We ran the study of a defect (r2SCAN, along one configuration coordinate) on Sb on Si's site in MgCdSi2P4 in I-4 and found that its width of the defect's emission band at half its height, at 300 K is 0.31 eV and its defect's Huang-Rhys factor is 9.0.
When Sn on Ti's site in Pb3TiO5 in P21 is calculated with the study of a defect (r2SCAN, along one configuration coordinate), the width of the defect's emission band at half its height, at 300 K is 0.56 eV and the defect's Huang-Rhys factor is 23.1.
When Si on Se's site in Ag2HgGeSe2S2 in C2 is calculated with the study of a defect (r2SCAN+rVV10, along one configuration coordinate), the width of the defect's emission band at half its height, at 300 K is 0.36 eV and the defect's Huang-Rhys factor is 78.6.
We ran the study of a defect (r2SCAN, along one configuration coordinate) on Cu(Zn) in ordered Cd₀.₈Zn₀.₂S in R3m and found that its width of the defect's emission band at half its height, at 300 K is 0.24 eV and its defect's Huang-Rhys factor is 7.5.
We ran the study of a defect (r2SCAN+rVV10, along one configuration coordinate) on C(Te) in ordered CdTe₀.₅Se₀.₅ in P-4m2 and found that its width of the defect's emission band at half its height, at 300 K is 0.34 eV.